Compound & Symmetry & System & Theory & Remark & Result \\
\hline
alpha-Si$_3$N$_4$ & - & mobile holes (h⁺) & HSE06 + spin-orbit coupling & - & maximum power factor per unit relaxation time (PF/τ) at 300 K 17 ×10¹⁰ W/(m K² s); maximum power factor per unit relaxation time (PF/τ) at 600 K 23 ×10¹⁰ W/(m K² s); maximum power factor per unit relaxation time (PF/τ) at 900 K 25 ×10¹⁰ W/(m K² s) \\
tetragonal AgYSe$_2$ & P$\bar{4}$2$_1$m & conduction-band electrons & r2SCAN + spin-orbit coupling & - & maximum power factor per unit relaxation time (PF/τ) at 300 K 9.7 ×10¹⁰ W/(m K² s); maximum power factor per unit relaxation time (PF/τ) at 600 K 34 ×10¹⁰ W/(m K² s); maximum power factor per unit relaxation time (PF/τ) at 900 K 61 ×10¹⁰ W/(m K² s) \\
hexagonal ordered InTe$_{0.5}$Se$_{0.5}$ & P$\bar{6}$m2 & conduction-band electrons & r2SCAN + spin-orbit coupling & The undoped crystal's own electrons and holes change the coefficient by 10 μV/K or more up to 10¹⁸ per cm³ at 600 K and up to 10¹⁹ at 900 K, and the second set's often at heavier doping and lower temperature too. Those values hang on the gap, and on giving electrons and holes the same relaxation time. r2SCAN usually makes a gap too narrow. HSE06 gives these bands a gap of 0.59 eV & (S²σ/τ)_max at T = 900 K subject to abs(S) ≥ 100 μV/K 5.5 ×10¹⁰ W/(m K² s) \\
KTmS2 & R-3m & holes & r2SCAN + spin-orbit coupling & - & maximum power factor per unit relaxation time (PF/τ) at 300 K 8.2 ×10¹⁰ W/(m K² s); maximum power factor per unit relaxation time (PF/τ) at 600 K 21 ×10¹⁰ W/(m K² s); maximum power factor per unit relaxation time (PF/τ) at 900 K 38 ×10¹⁰ W/(m K² s) \\
monoclinic InCdAgSe$_3$ & Cm & mobile holes (h⁺) & HSE06 + spin-orbit coupling & - & maximum power factor per unit relaxation time (PF/τ) at 300 K 11 ×10¹⁰ W/(m K² s); maximum power factor per unit relaxation time (PF/τ) at 600 K 21 ×10¹⁰ W/(m K² s); maximum power factor per unit relaxation time (PF/τ) at 900 K 30 ×10¹⁰ W/(m K² s) \\
tetragonal In$_5$AgSe$_8$ & P$\bar{4}$2m & conduction-band electrons & HSE06 + spin-orbit coupling & - & maximum power factor per unit relaxation time (PF/τ) at 300 K 1.5 ×10¹⁰ W/(m K² s); maximum power factor per unit relaxation time (PF/τ) at 600 K 4.1 ×10¹⁰ W/(m K² s); maximum power factor per unit relaxation time (PF/τ) at 900 K 7.3 ×10¹⁰ W/(m K² s) \\
orthorhombic ordered SnSe$_{0.5}$S$_{0.5}$ & Pmn2$_1$ & conduction-band electrons & r2SCAN + spin-orbit coupling & The undoped crystal's own electrons and holes change the coefficient by 10 μV/K or more up to 10¹⁸ per cm³ at 900 K, and the second set's often at heavier doping and lower temperature too. Those values hang on the gap, and on giving electrons and holes the same relaxation time. r2SCAN usually makes a gap too narrow. HSE06 gives these bands a gap of 1.01 eV & maximum power factor per unit relaxation time (PF/τ) at 300 K 16 ×10¹⁰ W/(m K² s); maximum power factor per unit relaxation time (PF/τ) at 600 K 46 ×10¹⁰ W/(m K² s); maximum power factor per unit relaxation time (PF/τ) at 900 K 82 ×10¹⁰ W/(m K² s) \\
orthorhombic Ti$_2$PtBa$_4$O$_{10}$ & Cmce & conduction-band electrons & r2SCAN + spin-orbit coupling & - & maximum power factor per unit relaxation time (PF/τ) at 300 K 12 ×10¹⁰ W/(m K² s); maximum power factor per unit relaxation time (PF/τ) at 600 K 21 ×10¹⁰ W/(m K² s); maximum power factor per unit relaxation time (PF/τ) at 900 K 26 ×10¹⁰ W/(m K² s) \\
Cs2PtI6 & Fm-3m & electrons & r2SCAN + spin-orbit coupling & The undoped crystal's own electrons and holes change the coefficient by 10 μV/K or more up to 10¹⁸ per cm³ at 600 K and up to 10¹⁹ at 900 K, and the second set's often at heavier doping and lower temperature too. Those values hang on the gap, and on giving electrons and holes the same relaxation time. r2SCAN usually makes a gap too narrow. HSE06 gives these bands a gap of 1.04 eV & maximum power factor per unit relaxation time (PF/τ) at 300 K 7.3 ×10¹⁰ W/(m K² s); maximum power factor per unit relaxation time (PF/τ) at 600 K 19 ×10¹⁰ W/(m K² s); maximum power factor per unit relaxation time (PF/τ) at 900 K 29 ×10¹⁰ W/(m K² s) \\
YSc3(BO3)4 & P-1 & holes & r2SCAN + spin-orbit coupling & - & maximum power factor per unit relaxation time (PF/τ) at 300 K 21 ×10¹⁰ W/(m K² s); maximum power factor per unit relaxation time (PF/τ) at 600 K 29 ×10¹⁰ W/(m K² s); maximum power factor per unit relaxation time (PF/τ) at 900 K 30 ×10¹⁰ W/(m K² s) \\
Zr2InC MAX phase & P63/mmc & holes & r2SCAN + spin-orbit coupling & The undoped crystal's own electrons and holes change the coefficient by 10 μV/K or more up to 10²¹ per cm³ at 300 K, up to 10²¹ at 600 K and up to 10²¹ at 900 K, and the second set's often at heavier doping and lower temperature too. Those values hang on the overlap, and on giving electrons and holes the same relaxation time. r2SCAN can close a real gap. HSE06 gives these bands no gap & maximum power factor per unit relaxation time (PF/τ) at 600 K 3.2 ×10¹⁰ W/(m K² s); maximum power factor per unit relaxation time (PF/τ) at 900 K 6.6 ×10¹⁰ W/(m K² s) \\
Mg2AuGaSe4 & I-42m & electrons & HSE06 + spin-orbit coupling & - & maximum power factor per unit relaxation time (PF/τ) at 300 K 1.6 ×10¹⁰ W/(m K² s); maximum power factor per unit relaxation time (PF/τ) at 600 K 4.3 ×10¹⁰ W/(m K² s); maximum power factor per unit relaxation time (PF/τ) at 900 K 7.7 ×10¹⁰ W/(m K² s) \\